Simulation summary

FeO₅S (C2/c) | r2SCAN+U | compression modulus 61 GPa
Li₃NaCs₄Se₄ (I4̄2m) | PET-OMAD-S+D3(BJ) (machine-learned potential) | compression modulus 25 GPa
ZrAg5 (P4/mmm) | r²SCAN | compression modulus 102 GPa
Na₃Li(SO₄)₂·6H₂O (R3c) | optB88-vdW | compression modulus 34 GPa
Sn₃Ni₃Li₄Sb₂O₁₆ (Cm) | r2SCAN+U | compression modulus 134 GPa
Sn₇Cu₂Sr₆ (C2/m) | r²SCAN | compression modulus 42 GPa
WCu2Al (P4mm) | MACE-MPA-0 (machine-learned potential) | compression modulus 189 GPa
CoSr₄SbO₈ (Cmmm) | r2SCAN+U | compression modulus 116 GPa
HfIrPdIn (F-43m) | r²SCAN | compression modulus 187 GPa
Bi₄Hf₃CsSb (P3m1) | r²SCAN | compression modulus 24 GPa
Mo2Pd3Pt4 (C2/m) | r²SCAN | compression modulus 261 GPa
KVO₆S (P2₁2₁2₁) | r²SCAN | compression modulus 29 GPa
K2CdO2 (Pbcn) | r²SCAN | compression modulus 47 GPa
Ca4PBiBr2 (P2/m) | PET-OMAD-S (machine-learned potential) | compression modulus 30 GPa
Ni₅SrP₂ (Immm) | r²SCAN | compression modulus 123 GPa
TaHf₂AlO₈ (P2) | r²SCAN | compression modulus 190 GPa